Calculated properties

1. high-pressure δ-divanadium pentoxide, (100) facet, terminated by O over V, from the bulk band edges: HSE06 E_vac − E_CBM 7.08 eV [experiment: V2O5 (Pmmn): surface electron affinity 6.46 eV]
2. MnPt₂Se₆ in C2/m, no. 12: r2SCAN crystallographic density D_x 8.12 g/cm3, energy relative to the most stable decomposition products 102 meV atom⁻¹, E_coh per atom 3.73 eV atom⁻¹, electronic density of states at the Fermi level N(E_F) 0.34 per eV per atom
3. CaRhCu in Imma: r2SCAN plasma frequency 3.74 eV, RMS Fermi velocity 3.76 ×10⁵ m/s, ρ·λ 14.4 ×10⁻¹⁶ Ω m², smallest principal plasma frequency 3.14 eV, maximum plasma energy ħω_p 4.43 eV, ρλ product along the best axis 11.5 ×10⁻¹⁶ Ω m²
4. TaCoGa in P6̄2m, no. 189: r2SCAN K_0 207 GPa
5. Ba₂BiCu₂S₅ in C2/m, no. 12, (001) facet, terminated by a half-occupied layer of Bi over S: r2SCAN surface energy per unit area 0.41 J m-2
6. Ag3Hg2In3Te8 in P-4: HSE06+SOC S_undoped(300 K) -615 μV/K, S_undoped(600 K) -299 μV/K, S_undoped(900 K) -198 μV/K
7. strontium zincate (SrZnO₂) in R3̄m, no. 166: r2SCAN shifted to the HSE06 gap zero-frequency electronic refractive index 1.76, high-frequency relative permittivity 3.11, refractive index at 589 nm 1.80, long-wavelength birefringence 0.163, optical anisotropy Δn (589 nm) 0.179, Abbe's number 27
8. C₁₁H₈FN₃O in Pc, no. 7: r2SCAN+SOC magnitude of the valence-band spin splitting 0.00 meV, SOC-induced conduction-band spin splitting 0.00 meV